geikielite (MgTiO3) in R-3 by DFT (PBEsol) → volume of the unit cell (hexagonal axes) 306.0 Å³, number of atoms in the cell 30
triclinic V$_{2}$Ba$_{2}$O$_{7}$ in #2 by r²SCANh → volume of the unit cell 718.5 Å³, number of atoms in the cell 44
hexagonal MoTaC$_{2}$ in #187 by HSE06 hybrid DFT → volume of the unit cell 42.91 Å³, number of formula units Z 1
monoclinic CuTe$_{2}$Cl in #14 by DFT (PBE) → volume of the unit cell (16 atoms) 492.6 Å³
triclinic ZnAg$_{2}$AsSe$_{3}$S in #1 by PET-MAD-S 1.6 (machine-learned potential) → volume of the unit cell (8 atoms) 198.0 Å³, volume per atom 24.76 Å³
V4N2AsSb in P-6m2 by HSE03 → volume of the unit cell (8 atoms) 98.57 Å³
orthorhombic Li$_{2}$SiN$_{2}$ in #33 by r2SCAN meta-GGA → volume of the unit cell 179.4 Å³, number of atoms in the cell 20
AlS in C2/m by r²SCAN+D3(BJ)-ATM → volume of the unit cell 176.0 Å³, number of formula units Z 4
trigonal TaHfIn$_{2}$Si$_{2}$ in #164 by SevenNet-0 (machine-learned potential) → volume of the unit cell 114.1 Å³, number of atoms in the cell 6, volume per atom 19.02 Å³
hexagonal InTiHfC in #186 by r²SCAN+rVV10 → volume of the unit cell (8 atoms) 129.4 Å³
hexagonal SnSc$_{3}$C$_{2}$ in #194 by DFT-LDA → volume of the unit cell 189.1 Å³, number of formula units Z 2, volume per atom 15.76 Å³
tetragonal Zn$_{2}$CdMgTe$_{4}$ in #121 by r²SCAN+rVV10 → volume of the unit cell 498.7 Å³, number of formula units Z 2
hexagonal Co$_{3}$Ti$_{3}$Si$_{2}$Ge in #174 by DFT (PBEsol) → volume of the unit cell 115.1 Å³, number of formula units Z 1
rhombohedral IrFe$_{2}$B$_{3}$ in #155 by r2SCAN meta-GGA → volume of the unit cell (hexagonal axes) 161.1 Å³, number of formula units Z 3
tetragonal ZnZrSc$_{2}$ in #99 by r²SCAN+SOC → volume of the unit cell (Z = 1) 86.61 Å³
rhombohedral TiInO$_{3}$I in #148 by r2SCAN meta-GGA → volume of the unit cell (hexagonal axes) 852.1 Å³, number of atoms in the cell 36
alpha-nitrogen (N) by PET-OMat-S+D3(BJ) (machine-learned potential) → volume of the unit cell (8 atoms) 165.6 Å³, volume per atom 20.70 Å³
perovskite CuKF$_{3}$ in #140 by PBE0 → volume of the unit cell (Z = 4) 276.2 Å³
tetragonal NiLiNaH$_{4}$ in #107 by r2SCAN meta-GGA → volume of the unit cell (14 atoms) 123.8 Å³
rhombohedral Zr$_{3}$P$_{2}$Te in #166 by r2SCAN meta-GGA → volume of the unit cell (hexagonal axes) 738.7 Å³, number of atoms in the cell 36
orthorhombic GaAl$_{3}$Ag$_{4}$Sc$_{4}$ in #44 by MACE-MPA-0 (machine-learned potential) → volume of the unit cell 458.9 Å³, number of formula units Z 2
Tl5At2Cl3 in C2/m by r²SCAN+rVV10 → volume of the unit cell (Z = 2) 739.2 Å³
monoclinic SnHfCu$_{3}$NaO$_{6}$ in #5 by r2SCAN meta-GGA → volume of the unit cell 322.6 Å³, number of formula units Z 2
tetragonal Ba$_{2}$SbO$_{4}$ in #139 by r²SCAN+rVV10 → volume of the unit cell 238.6 Å³, number of formula units Z 2
tetragonal PdK$_{2}$Cl$_{4}$ in #123 by PET-OMAD-S+D3(BJ) (machine-learned potential) → volume of the unit cell (Z = 1) 184.5 Å³
monoclinic ZrSiO$_{4}$ in #4 by DFT (PBE) → volume of the unit cell (Z = 2) 211.1 Å³, volume per atom 17.59 Å³
tetragonal CoSrSb$_{2}$S$_{5}$ in #127 by r2SCAN meta-GGA → volume of the unit cell (18 atoms) 416.0 Å³
Pb4Sn4Se2TeS5 in Pm by DFT (PBEsol) → volume of the unit cell (16 atoms) 419.9 Å³
tetragonal MoNiSr$_{2}$O$_{6}$ by DFT (PBE) (remark: not the ground state) → volume of the unit cell 247.9 Å³, number of formula units Z 2
tetragonal Bi$_{4}$Mg$_{4}$Rb$_{3}$Cs in #107 by DFT (PBEsol) → volume of the unit cell (24 atoms) 858.0 Å³
YbPtP in P-6m2 by r2SCAN meta-GGA → volume of the unit cell 57.36 Å³, number of atoms in the cell 3
orthorhombic In$_{5}$Y$_{3}$N$_{8}$ in #35 by DFT-LDA → volume of the unit cell (Z = 2) 413.3 Å³